At the r2SCAN meta-GGA level, NaEu3Ti4O12 [Pm, #6] shows a mean Bader basin volume (Na) of 8.3 Å³, a mean Bader basin volume (Eu) of 15.6 Å³, a mean Bader basin volume (Ti) of 6.8 Å³ and a mean Bader basin volume (O) of 12.4 Å³.
According to r2SCAN meta-GGA, Sc2Zn6Si3 [P-62m, #189] has a mean Bader basin volume (Sc) of 12.4 Å³, a mean Bader basin volume (Zn) of 15.0 Å³ and a mean Bader basin volume (Si) of 21.1 Å³.
According to r2SCAN meta-GGA, Y2InC [P63/mmc] has a mean Bader basin volume (Y) of 16.3 Å³, a mean Bader basin volume (In) of 38.9 Å³ and a mean Bader basin volume (C) of 20.4 Å³.
According to r2SCAN+U, TlCuZrF7 [Cmcm, #63] has a mean Bader basin volume (Tl) of 29.7 Å³, a mean Bader basin volume (Cu) of 8.8 Å³, a mean Bader basin volume (Zr) of 9.5 Å³ and a mean Bader basin volume (F) of 14.2 Å³.
According to r2SCAN meta-GGA, KAu3Sn3 [Pmmn, #59] has a mean Bader basin volume (K) of 19.6 Å³, a mean Bader basin volume (Au) of 26.4 Å³ and a mean Bader basin volume (Sn) of 23.8 Å³.
At the r2SCAN+rVV10 level, C10H14MgN4O8 [P-1] shows a mean Bader basin volume (Mg) of 4.7 Å³, a mean Bader basin volume (C) of 9.0 Å³, a mean Bader basin volume (O) of 17.3 Å³, a mean Bader basin volume (N) of 12.7 Å³ and a mean Bader basin volume (H) of 3.5 Å³.
According to r2SCAN+rVV10, RhBi4Te [C2/c, #15] has a mean Bader basin volume (Rh) of 18.3 Å³, a mean Bader basin volume (Bi) of 29.9 Å³ and a mean Bader basin volume (Te) of 36.4 Å³.
According to r2SCAN meta-GGA, Sc3Ti [P6_3/mmc, #194] has a mean Bader basin volume (Sc) of 17.6 Å³ and a mean Bader basin volume (Ti) of 38.6 Å³.
According to r2SCAN+U, Cu2CoSeO6 [C2/c] has a mean Bader basin volume (Cu) of 10.3 Å³, a mean Bader basin volume (Co) of 8.7 Å³, a mean Bader basin volume (Se) of 6.7 Å³ and a mean Bader basin volume (O) of 11.4 Å³.
According to r2SCAN+rVV10, Sr3Se2S [Immm, #71] has a mean Bader basin volume (Sr) of 19.3 Å³, a mean Bader basin volume (Se) of 40.5 Å³ and a mean Bader basin volume (S) of 37.1 Å³.
According to r2SCAN meta-GGA, LaMg4Ni2 [Cmmm, #65] has a mean Bader basin volume (La) of 23.7 Å³, a mean Bader basin volume (Mg) of 12.3 Å³ and a mean Bader basin volume (Ni) of 35.1 Å³.
At the r2SCAN meta-GGA level, CsTl2GaF6 [R-3m] shows a mean Bader basin volume (Cs) of 36.7 Å³, a mean Bader basin volume (Tl) of 29.7 Å³, a mean Bader basin volume (Ga) of 6.5 Å³ and a mean Bader basin volume (F) of 14.8 Å³.
According to r2SCAN+rVV10, RbGaGeSe3 [Cmcm, #63] has a mean Bader basin volume (Rb) of 28.2 Å³, a mean Bader basin volume (Ga) of 14.1 Å³, a mean Bader basin volume (Ge) of 17.5 Å³ and a mean Bader basin volume (Se) of 34.7 Å³.
At the r2SCAN meta-GGA level, Ni2RhP [Cmcm, #63] shows a mean Bader basin volume (Ni) of 10.0 Å³, a mean Bader basin volume (Rh) of 14.7 Å³ and a mean Bader basin volume (P) of 11.4 Å³.
According to r2SCAN+rVV10, C22H24N4O8 [P-1, #2] has a mean Bader basin volume (C) of 8.3 Å³, a mean Bader basin volume (H) of 5.6 Å³, a mean Bader basin volume (O) of 17.4 Å³ and a mean Bader basin volume (N) of 10.5 Å³.
According to r2SCAN meta-GGA, NiPt8Ga2 [C2/m, #12] has a mean Bader basin volume (Ni) of 10.4 Å³, a mean Bader basin volume (Pt) of 16.5 Å³ and a mean Bader basin volume (Ga) of 9.9 Å³.
According to r2SCAN meta-GGA, Al2WO6 [P-31m, #162] has a mean Bader basin volume (Al) of 3.1 Å³, a mean Bader basin volume (W) of 8.5 Å³ and a mean Bader basin volume (O) of 11.5 Å³.
At the r2SCAN meta-GGA level, Na4PdP2S8 [P-1, #2] shows a mean Bader basin volume (Na) of 10.2 Å³, a mean Bader basin volume (Pd) of 21.4 Å³, a mean Bader basin volume (P) of 10.4 Å³ and a mean Bader basin volume (S) of 32.0 Å³.
At the r2SCAN meta-GGA level, Tm6Co30P19 [P-6, #174] shows a mean Bader basin volume (Tm) of 12.8 Å³, a mean Bader basin volume (Co) of 10.3 Å³ and a mean Bader basin volume (P) of 13.7 Å³.
At the r2SCAN+rVV10 level, C10H8ClN3O4 [P-1, #2] shows a mean Bader basin volume (C) of 8.6 Å³, a mean Bader basin volume (H) of 6.2 Å³, a mean Bader basin volume (O) of 16.6 Å³, a mean Bader basin volume (N) of 11.1 Å³ and a mean Bader basin volume (Cl) of 27.2 Å³.
At the r2SCAN+rVV10 level, SO3 [Ama2, #40] shows a mean Bader basin volume (S) of 4.2 Å³ and a mean Bader basin volume (O) of 15.4 Å³.
According to r2SCAN meta-GGA, Hf3PdSb7 [Pnma, #62] has a mean Bader basin volume (Hf) of 15.5 Å³, a mean Bader basin volume (Pd) of 19.5 Å³ and a mean Bader basin volume (Sb) of 27.0 Å³.
According to r2SCAN meta-GGA, Y2GaAl [Fm-3m] has a mean Bader basin volume (Y) of 17.5 Å³, a mean Bader basin volume (Ga) of 28.1 Å³ and a mean Bader basin volume (Al) of 29.1 Å³.
At the r2SCAN meta-GGA level, HfTi3P [Pnma, #62] shows a mean Bader basin volume (Hf) of 20.2 Å³, a mean Bader basin volume (Ti) of 14.6 Å³ and a mean Bader basin volume (P) of 21.1 Å³.
According to r2SCAN meta-GGA, Pd7InSb2P2 [I4/mmm, #139] has a mean Bader basin volume (Pd) of 17.8 Å³, a mean Bader basin volume (In) of 14.8 Å³, a mean Bader basin volume (Sb) of 24.4 Å³ and a mean Bader basin volume (P) of 17.4 Å³.
According to r2SCAN meta-GGA, BaSr2Ca6 [P4_2/mnm, #136] has a mean Bader basin volume (Ba) of 44.7 Å³, a mean Bader basin volume (Sr) of 34.8 Å³ and a mean Bader basin volume (Ca) of 51.3 Å³.
At the r2SCAN+U+rVV10 level, Tl2VCl5 [P4/mmm, #123] shows a mean Bader basin volume (Tl) of 31.3 Å³, a mean Bader basin volume (V) of 9.1 Å³ and a mean Bader basin volume (Cl) of 28.2 Å³.
According to r2SCAN meta-GGA, Au2Zn [Cmcm] has a mean Bader basin volume (Au) of 18.8 Å³ and a mean Bader basin volume (Zn) of 11.5 Å³.
According to r2SCAN+U+rVV10, Rb4FeTeCl12 [P4/mmm, #123] has a mean Bader basin volume (Rb) of 26.9 Å³, a mean Bader basin volume (Fe) of 9.0 Å³, a mean Bader basin volume (Te) of 15.4 Å³ and a mean Bader basin volume (Cl) of 30.0 Å³.
According to r2SCAN meta-GGA, ZrNi4P2 [P4_2/mnm, #136] has a mean Bader basin volume (Zr) of 12.8 Å³, a mean Bader basin volume (Ni) of 10.7 Å³ and a mean Bader basin volume (P) of 14.5 Å³.
According to r2SCAN meta-GGA, Cd3SiO5 [P4/nmm] has a mean Bader basin volume (Cd) of 15.0 Å³, a mean Bader basin volume (Si) of 2.8 Å³ and a mean Bader basin volume (O) of 13.8 Å³.
According to r2SCAN meta-GGA, Rb4KHg3F12 [Im-3m, #229] has a mean Bader basin volume (Rb) of 28.4 Å³, a mean Bader basin volume (K) of 17.1 Å³, a mean Bader basin volume (Hg) of 16.8 Å³ and a mean Bader basin volume (F) of 16.9 Å³.